Computed values

Compound & Space group & Method & Result \\
\hline
monoclinic ScBi2S4Cl & No. 12 & r2SCAN & cell volume (Z = 2) 380.3 Å³ \\
beta-cristobalite silica & No. 122 & Vashishta (force field) & cell volume 174.1 Å³; number of atoms in the cell 12 \\
monoclinic Be4Li2NaKP4 & No. 12 & PET-OMAD-S (machine-learned potential) & cell volume 384.8 Å³; number of formula units Z 2 \\
TlBa2FeO5 & Cmc21 & r²SCAN+U & cell volume 589.7 Å³; number of formula units Z 4 \\
tetragonal Al2GeTe & No. 122 & r²SCAN+rVV10 & cell volume (Z = 4) 424.0 Å³; volume per atom 26.50 Å³ \\
orthorhombic Co3FeGe & No. 63 & r2SCAN & cell volume 229.0 Å³; number of atoms in the cell 20 \\
monoclinic Ba2SiSe2S2 & No. 11 & r2SCAN & cell volume (14 atoms) 404.3 Å³; volume per atom 28.88 Å³ \\
orthorhombic OsNiU & No. 74 & r2SCAN & cell volume (Z = 4) 189.7 Å³ \\